Computed values

| formula | space group | theory | result |
|---|---|---|---|
| cubic Mn3Al | Pm-3m | DFT-r2SCAN | unit cell volume (Z = 1) 56.44 Å³; volume per atom 14.11 Å³ |
| hexagonal Sc5Al3 | P63/mcm | DFT-PBEsol | volume of the conventional unit cell (Z = 2) 341.0 Å³ |
| SiSO | I212121 | DFT-PBEsol | unit cell volume (Z = 4) 219.4 Å³ |
| rhombohedral lead chloroiodide (PbICl) | R-3m | r2SCAN+rVV10 | cell volume (hexagonal axes) 642.4 Å³; number of formula units Z 6; volume per atom 35.69 Å³ |
| orthorhombic VTiO4 | Cmmm | PET-OMat-S (machine-learned potential) | unit cell volume (12 atoms) 126.1 Å³ |
| KBiW2O8 | I-4 | DFT-r2SCAN | unit cell volume 341.7 Å³; number of formula units Z 2 |
| orthorhombic boron antimonide (BSb) | Fmm2 | rev-vdW-DF2 | unit cell volume 185.7 Å³; number of formula units Z 4 |
| orthorhombic rubidium triiodide (RbI3) | Pnma | r2SCAN+rVV10 | cell volume V (16 atoms) 685.3 Å³ |